{"formula": "Rb2PtSe2", "sg": "Immm", "xc": "r2SCAN+rVV10", "unit cell volume (10 atoms) [Å³]": 335.6}
{"formula": "Ga2TeS", "sg": "P-3m1", "xc": "rev-vdW-DF2", "unit cell volume (8 atoms) [Å³]": 208.9}
{"formula": "Rb4Bi2O5", "sg": "P21/m", "xc": "r2SCAN+rVV10", "unit cell volume (Z = 2) [Å³]": 513.5}
{"formula": "Au2GaAlSe4", "sg": "I-4", "xc": "r2SCAN+rVV10", "unit cell volume [Å³]": 384.3, "number of formula units Z": 2}